Calculated properties

| compound | space group | functional | result |
|---|---|---|---|
| monoclinic LaCuBr₄ | C2/c | r²SCAN+rVV10 | Cu NQCC (absolute value) 8.22 MHz; frequency of the uppermost Cu NQR line 4.27 MHz |
| monoclinic NH₄SbCl₆ | C2/c | r²SCAN+rVV10 | Sb NQCC (absolute value) 21.6 MHz; frequency of the uppermost Sb NQR line 6.45 MHz |
| rhombohedral PuHBrCl | R3m | r²SCAN+rVV10 | Br NQCC (absolute value) 29.5 MHz; frequency of the uppermost Br NQR line 15.2 MHz; electric field gradient (EFG) V_zz at chlorine nuclei 0.89 ×10²¹ V/m²; asymmetry parameter of the electric field gradient at Cl 0.44; Cl NQCC (absolute value) 1.75 MHz; frequency of the uppermost Cl NQR line 0.904 MHz |
| monoclinic MgSc₂Nb₃N₆ | C2/m | r2SCAN meta-GGA | Sc NQCC (absolute value) 3.25 MHz; frequency of the uppermost Sc NQR line 0.696 MHz |
| orthorhombic Hf₃CoN | Cmcm | r2SCAN meta-GGA | N NQCC (absolute value) 0.260 MHz; frequency of the uppermost N NQR line 0.229 MHz |
| tetragonal CsScCl₂F₂ | P4/mmm | r²SCAN+rVV10 | Sc NQCC (absolute value) 15.0 MHz; frequency of the uppermost Sc NQR line 3.22 MHz; electric field gradient (EFG) V_zz at chlorine nuclei 5.24 ×10²¹ V/m²; asymmetry parameter of the electric field gradient at Cl 0.00; Cl NQCC (absolute value) 10.4 MHz; frequency of the uppermost Cl NQR line 5.18 MHz |
| tetragonal V₂ReRu | P4/mmm | r2SCAN meta-GGA | Re NQCC (absolute value) 261 MHz; frequency of the uppermost Re NQR line 78.3 MHz; electric field gradient (EFG) V_zz at ruthenium nuclei -1.74 ×10²¹ V/m²; asymmetry parameter of the electric field gradient at Ru 0.00; Ru NQCC (absolute value) 19.4 MHz; frequency of the uppermost Ru NQR line 5.82 MHz |
| triclinic C₄H₁₂F₂Ga₂N₂O₈P₂ | P1̄ | r²SCAN+rVV10 | Ga NQCC (absolute value) 9.79 MHz; frequency of the uppermost Ga NQR line 5.12 MHz; electric field gradient (EFG) V_zz at phosphorus nuclei -1.02 ×10²¹ V/m²; asymmetry parameter of the electric field gradient at P 0.43; electric field gradient (EFG) V_zz at fluorine nuclei 11.1 ×10²¹ V/m²; asymmetry parameter of the electric field gradient at F 0.35 |
| tetragonal BaCoZnP | P4/nmm | r²SCAN+rVV10 | Co NQCC (absolute value) 17.7 MHz; frequency of the uppermost Co NQR line 3.80 MHz; electric field gradient (EFG) V_zz at zinc nuclei 2.51 ×10²¹ V/m²; asymmetry parameter of the electric field gradient at Zn 0.00; Zn NQCC (absolute value) 7.42 MHz; frequency of the uppermost Zn NQR line 2.23 MHz |
| tetragonal La₂MgPd₄As₃ | P4̄m2 | r2SCAN meta-GGA | Mg NQCC (absolute value) 1.20 MHz; frequency of the uppermost Mg NQR line 0.361 MHz |
| monoclinic K₂SrVB₅O₁₂ | P2₁ | r2SCAN meta-GGA | V NQCC (absolute value) 3.49 MHz; frequency of the uppermost V NQR line 0.685 MHz |
| tetragonal Zr₃NbCu₂ | P4/mmm | r2SCAN meta-GGA | Cu NQCC (absolute value) 9.29 MHz; frequency of the uppermost Cu NQR line 4.64 MHz |
| tetragonal ZrTi₂ZnC | P4/mmm | r2SCAN meta-GGA | Ti NQCC (absolute value) 79.6 MHz; frequency of the uppermost Ti NQR line 17.0 MHz; electric field gradient (EFG) V_zz at zinc nuclei 1.48 ×10²¹ V/m²; asymmetry parameter of the electric field gradient at Zn 0.01; Zn NQCC (absolute value) 4.36 MHz; frequency of the uppermost Zn NQR line 1.31 MHz |
| monoclinic Sr₂CmNbO₆ | P2₁/c | r2SCAN meta-GGA | Nb NQCC (absolute value) 13.4 MHz; frequency of the uppermost Nb NQR line 2.13 MHz |
| monoclinic Ni₂IrCu₂Zn₂ | C2/m | r2SCAN meta-GGA | Cu NQCC (absolute value) 12.7 MHz; frequency of the uppermost Cu NQR line 6.43 MHz; electric field gradient (EFG) V_zz at zinc nuclei 3.26 ×10²¹ V/m²; asymmetry parameter of the electric field gradient at Zn 0.57; Zn NQCC (absolute value) 9.62 MHz; frequency of the uppermost Zn NQR line 2.73 MHz |
| rhombohedral Nb₂VMo₂ | R3̄m | r2SCAN meta-GGA | V NQCC (absolute value) 1.10 MHz; frequency of the uppermost V NQR line 0.236 MHz |
| rhombohedral CsInGa₂I₈ | R3̄ | r²SCAN+rVV10 | In NQCC (absolute value) 6.70 MHz; frequency of the uppermost In NQR line 1.12 MHz; electric field gradient (EFG) V_zz at gallium nuclei -1.02 ×10²¹ V/m²; asymmetry parameter of the electric field gradient at Ga 0.00; Ga NQCC (absolute value) 4.20 MHz; frequency of the uppermost Ga NQR line 2.10 MHz |
| Ca2VF8 | C2/m | r²SCAN+U | V NQCC (absolute value) 5.87 MHz; frequency of the uppermost V NQR line 1.25 MHz |
| tetragonal MnCuAl₂ | P4/mmm | r2SCAN meta-GGA | Cu NQCC (absolute value) 16.8 MHz; frequency of the uppermost Cu NQR line 8.40 MHz; electric field gradient (EFG) V_zz at aluminum nuclei 1.30 ×10²¹ V/m²; asymmetry parameter of the electric field gradient at Al 0.41; Al NQCC (absolute value) 4.61 MHz; frequency of the uppermost Al NQR line 1.34 MHz |
| triclinic C₃₀H₂₄F₆N₈O₈S₂Zn | P1̄ | r²SCAN+rVV10 | S NQCC (absolute value) 3.52 MHz; frequency of the uppermost S NQR line 1.92 MHz |
| tetragonal Sr₃Ag₂Fe₂O₅S₂ | I4/mmm | r2SCAN meta-GGA | S NQCC (absolute value) 11.3 MHz; frequency of the uppermost S NQR line 5.66 MHz |
| rhombohedral Hf₂GeAs | R3̄m | r2SCAN meta-GGA | Ge NQCC (absolute value) 0.593 MHz; frequency of the uppermost Ge NQR line 0.099 MHz; electric field gradient (EFG) V_zz at arsenic nuclei -0.36 ×10²¹ V/m²; asymmetry parameter of the electric field gradient at As 0.00; As NQCC (absolute value) 2.73 MHz; frequency of the uppermost As NQR line 1.37 MHz |
| monoclinic Na₂CeTiCl₈ | P2/m | r²SCAN+U+rVV10 | Ti NQCC (absolute value) 29.2 MHz; frequency of the uppermost Ti NQR line 6.25 MHz |
| orthorhombic LaCo₂SnN | Cmcm | r2SCAN meta-GGA | Co NQCC (absolute value) 52.6 MHz; frequency of the uppermost Co NQR line 11.3 MHz; electric field gradient (EFG) V_zz at tin nuclei -5.12 ×10²¹ V/m²; asymmetry parameter of the electric field gradient at Sn 0.89; electric field gradient (EFG) V_zz at nitrogen nuclei -1.72 ×10²¹ V/m²; asymmetry parameter of the electric field gradient at N 0.18 |